Simulation summary

Q: What does r²SCAN give for Nb2CuZn (P4/mmm)?
A: The conventional cell volume (4 atoms) is 61.28 Å³.

Q: What does PET-OMat-S (machine-learned potential) give for W2Mo2Ru3Rh (Pm)?
A: The conventional cell volume is 119.3 Å³ and the number of atoms in the cell is 8.

Task: estimate the r²SCAN result for Cs4CuO4 (P-1).
Answer: conventional cell volume (Z = 2) 443.2 Å³

Task: estimate the SevenNet-0 (machine-learned potential) result for ScMn2Al5 (I4/mmm).
Answer: conventional cell volume (Z = 2) 244.5 Å³

Task: estimate the r²SCAN+rVV10 result for K2LiUSe4 (P2/m).
Answer: conventional cell volume 220.4 Å³ and number of formula units Z 1

Task: estimate the PET-OMat-S (machine-learned potential) result for Pb2ZnSeTe2 (P-3m1).
Answer: conventional cell volume (Z = 1) 177.5 Å³ and volume per atom 29.58 Å³

Q: What does r²SCAN give for MoB4 (Immm)?
A: The conventional cell volume is 84.90 Å³ and the number of formula units Z is 2.

Task: estimate the rev-vdW-DF2 result for CsKAuSb (P21/m).
Answer: conventional cell volume 302.1 Å³ and number of formula units Z 2

Q: What does vdW-DF-cx give for La2TiZnSb2O2 (P-4m2)?
A: The conventional cell volume is 168.3 Å³, the number of atoms in the cell is 8 and the volume per atom is 21.04 Å³.

Task: estimate the WC result for zircon-type LuVO4 (I41/amd).
Answer: conventional cell volume 304.9 Å³, number of atoms in the cell 24 and volume per atom 12.70 Å³

Q: What does r²SCAN give for MgB2C (Cmcm)?
A: The conventional cell volume is 303.4 Å³ and the number of formula units Z is 8.

Task: estimate the GGA-PBEsol result for low cristobalite (silica).
Answer: conventional cell volume (Z = 4) 179.2 Å³ and volume per atom 14.93 Å³

Q: What does OFR2 give for MgYAu2 (P4/mmm)?
A: The conventional cell volume is 79.56 Å³ and the number of formula units Z is 1.

Task: estimate the r²SCAN+SOC result for K4Cu3Ag (Pmm2).
Answer: conventional cell volume (Z = 1) 261.0 Å³ and volume per atom 32.62 Å³

Q: What does GGA-PBEsol give for ordered Zr0.5Ti0.5O2 (Pmc21)?
A: The conventional cell volume (12 atoms) is 221.0 Å³.

Task: estimate the PET-OMat-S (machine-learned potential) result for V5OsSi2 (P-4m2).
Answer: conventional cell volume (8 atoms) 104.2 Å³ and volume per atom 13.03 Å³